First-principles data

* YAgTe2 in P-3m1: DFT (PBEsol) (remark: doubtful: the gap is so narrow that the bands may be inverted) average electron effective mass 0.32 m₀
* NaNiH3 in Pm-3m: r2SCAN+U and HSE06 strongest IR peak position 1427 cm^-1, integrated intensity of the strongest infrared absorption band 4438 km/mol, sum of infrared (IR) band intensities 5585 km/mol, highest polar longitudinal optical phonon frequency 1526 cm^-1
* Zn5Te4S(152) slab in Imm2: r2SCAN+rVV10 γ_surf 0.45 J m-2
* Sr2GaNbO6 in I4/m: MACE-MPA-0 (machine-learned potential) (remark: without LO-TO splitting) highest Γ-point phonon frequency 762 cm^-1